DFT results

formula	symmetry	case	functional	result
orthorhombic AgSCN	Pnnm	(100) surface	DFT (r2SCAN)	specific surface energy 0.11 J m⁻²
triclinic barium tungsten nitride (Ba₂WN₃)	P-1	-	DFT (r2SCAN)	average on-site force constant of Ba 83 N/m; average on-site force constant of W 668 N/m; average on-site force constant of N 209 N/m
Cu3VTe2S2	Cmm2	-	hybrid DFT (HSE06)	calculated electronic band gap 1.24 eV
SiTe2	I-42d	-	hybrid DFT (HSE06)	calculated electronic band gap 1.56 eV
Eu2MnSi2O7	P-421m	-	r²SCAN+U	density-of-states mass of conduction electrons 0.37 m_0; effective conduction band density of states (300 K) 5.7e+18 per cm³; energy separation to the next conduction band of the same spin 1.43 eV; energy of the opposite-spin conduction band minimum above the CBM 0.06 eV; separation of the two highest valence bands in the VBM spin channel 0.00 eV; ΔE to VB top of opposite spin 2.93 eV
orthorhombic Ba(NH₃)₂(BH₄)₂	Pnc2	-	r²SCAN+rVV10	formation energy relative to the convex hull 2 meV per atom; cohesive energy 3.44 eV/atom; calculated density 1.84 g/cm3
CsGdTeSe	P63mc	-	r²SCAN+rVV10 shifted to the HSE06 gap	calculated absorption onset energy minus bandgap 0.44 eV; photon energy at which the direct absorption coefficient reaches 10 μm⁻¹ 2.82 eV; direct contribution to the absorption coefficient at 589 nm 0.12 per μm; maximum theoretical PV efficiency for a 0.5-micrometer-thick absorber (direct absorption only) 12.5 %
Ca4AsNSe	I4mm	-	r²SCAN shifted to the HSE06 gap	n(0) 2.48; high-frequency dielectric constant ε∞ 6.15; 589 nm refractive index 2.80; optical birefringence (λ → ∞) 0.055; Δn(589 nm) 0.215; photon energy at which the direct absorption coefficient reaches 1 μm⁻¹ 2.14 eV
orthorhombic bismuth tantalate	-	interstitial Ta (Taᵢ)	hybrid DFT (HSE06)	(+5/+1) charge transition level above the VBM 3.06 eV; (+5/+1) charge transition level below the CBM 1.39 eV
Sn(NH3)2F4	P21/c	-	hybrid DFT (HSE06)	calculated smallest valence-to-conduction band separation at the same k-point 7.12 eV; bandgap calculated with spin–orbit coupling (SOC) 7.12 eV; calculated minimum direct band gap with spin-orbit coupling 7.12 eV
monoclinic MgNi₃Fe₅Cr₃O₁₆	Cm	-	r²SCANh	electronic band gap (r2SCANh hybrid meta-GGA) 2.16 eV; r²SCANh direct–fundamental gap difference 0.11 eV
monoclinic calcium lanthanum silver telluride (Ca₂LaAgTe₄)	P2/m	-	r²SCAN+rVV10	elastic tensor component C44 27.1 GPa; elastic tensor component C55 26.8 GPa; elastic tensor component C66 18.2 GPa; elastic tensor component C15 -8.4 GPa; elastic tensor component C25 6.0 GPa; elastic tensor component C35 -1.7 GPa
rhombohedral tantalum niobium telluride (TaNbTe₄)	R3m	-	SCAN+rVV10	D(E) averaged from about 0.2 eV below to about 0.2 eV above EF 0.695 states/eV per atom
tetragonal zirconium titanium nitride (Zr₂TiN₄)	I-42d	-	r²SCANh	total magnetic moment per atom 0.00 Bohr magnetons per atom
triclinic intermetallic Mg₃In₂Ga₂	P-1	-	DFT (r2SCAN)	imaginary part of the interband dielectric function at 3 eV 7.9; imaginary part of the interband dielectric function at 5 eV 1.7
monoclinic MgTeO₄	P2/c	(010) slab	DFT (r2SCAN)	specific surface energy 0.95 J m⁻²